DFT results

With r2SCAN meta-GGA, we obtain for CeY2UO8 in Pmmm an a-axis electron effective mass of 1.3 m₀ and an electron effective mass along the b axis of 24 m₀.
With r2SCAN meta-GGA, we obtain for KLiBaH4 in Cmcm an electron effective mass along c of 0.56 m₀, an a-axis electron effective mass of 0.61 m₀ and an electron effective mass along the b axis of 0.74 m₀.